First-principles data

* LiMgVO4 [Cmcm]: r2SCAN meta-GGA electron effective mass 5.10 m0
* MgY2Te4 [R-3m]: rVV10 electron effective mass 0.39 m0
* C5H6ClN3O [P2_1/c]: r2SCAN+rVV10 electron effective mass 7.10 m0
* Sr3SeO6 [R-3]: DFT (PBEsol) electron effective mass 0.54 m0